Simulation summary

Compound, Space group, Theory, Result
Au8Ga4LiMgZn2, "I4/mmm, No. 139", GGA-PBEsol, unit cell volume (32 atoms) 513.9 Å³
La4Cu4O9, Pmm2, r2SCAN+U, conventional cell volume 290.5 Å³; number of formula units Z 1
Cl2Cs2GeI2, "I4/mmm, No. 139", r²SCAN, cell volume V 550.9 Å³; number of atoms in the cell 14; volume per atom 39.35 Å³
Pb3PtSr, "I4mm, No. 107", r²SCAN, cell volume V (10 atoms) 293.1 Å³
B7CLa, "P-3m1, No. 164", r²SCAN, unit cell volume (Z = 2) 165.4 Å³
BaSr3Pu2N6, C2/m, r²SCAN, unit-cell volume (24 atoms) 426.5 Å³
Ag4In6K, "P-6m2, No. 187", GGA-PBEsol, cell volume 255.1 Å³; number of formula units Z 1
AuBa2Cu, "R3m, No. 160", rev-vdW-DF2, unit cell volume (hexagonal axes) 452.1 Å³; number of atoms in the cell 12